{"formula": "iridium dinitride", "sg": "P2₁/c", "xc": "r2SCAN", "G-modulus [GPa]": 226, "Young's modulus (Y) [GPa]": 562}
{"formula": "SiS", "sg": "Pnma", "xc": "r2SCAN+rVV10", "formation energy ΔE_cp relative to the most competing phases [meV/atom]": 448, "cohesive energy per atom [eV atom⁻¹]": 4.06}
{"formula": "bromine mononitrate", "sg": "P2₁2₁2₁", "xc": "r2SCAN+rVV10 and r2SCAN", "second-order elastic constant C11 [GPa]": 14.0, "second-order elastic constant C12 [GPa]": 14.1, "second-order elastic constant C13 [GPa]": 8.6, "second-order elastic constant C22 [GPa]": 18.3, "second-order elastic constant C23 [GPa]": 2.1, "second-order elastic constant C33 [GPa]": 68.0}
{"formula": "ordered Zn₀.₅Hg₀.₅S", "sg": "P3m1", "xc": "HSE06", "lowest q = 0 optical phonon frequency ν_opt (minus sign if imaginary) [cm^-1]": 24.58}
{"formula": "orthorhombic perovskite barium hafnium sulfide", "case": "neutral sulfur vacancy, S-rich growth conditions, 4c site at fractional coordinates (0.5, 0.25, 0.56)", "xc": "r2SCAN", "unrelaxed E_form [eV]": 4.51, "net moment change [Bohr magnetons]": 0.0}
{"formula": "Ti₂Se₉", "sg": "P1̄", "xc": "r2SCAN and r2SCAN+rVV10", "static ε_r": 15.8}
{"formula": "TiRhAs", "sg": "Pnma", "xc": "r2SCAN", "volume-normalised absorption cross-section of a small spherical particle in water over 400–700 nm [μm²/μm³]": 12, "volume-normalised absorption cross-section of a small spherical particle in water over 700–1350 nm [μm²/μm³]": 3.6}
{"formula": "rhombohedral SbI₃(0001)/cubic Si(111) heterojunction", "xc": "r2SCAN+rVV10 with HSE06 band edges", "hole barrier from SbI₃ into Si [eV]": -0.381, "electron barrier from Si into SbI₃ [eV]": 0.693}
{"formula": "CsRb2AgF6", "sg": "P21/c", "xc": "r2SCAN", "cohesive energy per atom [eV atom⁻¹]": 3.34, "ρ [g/cm³]": 4.20}
{"formula": "ordered Mg₀.₅Zn₀.₅Se", "sg": "R3m", "case": "at 6 gigapascals", "xc": "PBEsol", "lowest q = 0 optical phonon frequency ν_opt (minus sign if imaginary) [cm^-1]": 36.87, "mean κ_lat (T = 300 K) [W m-1 K-1]": 6.187, "phonon thermal conductivity κ_ph in the plane normal to c at 300 K [W m-1 K-1]": 6.522, "lattice thermal conductivity κ_L along c at 300 K [W m-1 K-1]": 5.516, "isotopically pure lattice thermal conductivity κ_pure at 300 K, averaged over x, y and z [W m-1 K-1]": 6.348}
{"formula": "C10H8Cu2N8", "sg": "P21/c", "xc": "r2SCAN+rVV10", "mean atomic volume [Å³ per atom]": 10.0}
{"formula": "CaZnAl3", "sg": "I4mm", "xc": "r2SCAN", "Ca-3d N(E_F) per eV per Ca atom": 0.27, "Zn-3d N(E_F) per eV per Zn atom": 0.007, "Al-3p N(E_F) per eV per Al atom": 0.18}
{"formula": "orthorhombic PdSi(111) deposited on cubic ZrO₂(111)", "xc": "r2SCAN+rVV10", "closest atomic contact across the interface [Å]": 1.67, "dipole potential step across the interface [eV]": 0.72}
{"formula": "Na2Pb3Br8", "sg": "R-3m", "case": "(11-23) surface", "xc": "r2SCAN+rVV10", "surface formation energy [J m⁻²]": 0.24}
{"formula": "TaCu₂In", "sg": "Fm3̄m", "case": "+2% biaxial strain parallel to (110)", "xc": "r2SCAN", "lowest q = 0 optical phonon frequency ν_opt (minus sign if imaginary) [cm^-1]": 118.9}
{"formula": "CaSO4", "sg": "P6422", "case": "holes", "xc": "r2SCAN with spin–orbit coupling", "S at carrier concentration 1e+18 cm⁻³ and T = 300 K [μV/K]": 670, "S at carrier concentration 1e+19 cm⁻³ and T = 300 K [μV/K]": 472, "S at carrier concentration 1e+20 cm⁻³ and T = 300 K [μV/K]": 278, "S at carrier concentration 1e+21 cm⁻³ and T = 300 K [μV/K]": 112}